K2Al4GeSiAs2 in P3m1 was studied in r2SCAN+rVV10, where its volume equals 23.9 Å³/atom. AlNbO4 (001) on top of Nd2O2Te (101) was studied in r2SCAN+rVV10, where its work of separation equals 0.64 J/m², its shortest distance across equals 1.81 Å and its interface dipole equals 0.88 eV. Within DFT-PBEsol, Cr3Ge in #225 is found to have a net moment of 0.45 μB/atom. Within PET-OMat-S (machine-learned potential), Nb2Ni in I4/mcm is found to have an energy of formation of -0.16 eV/atom.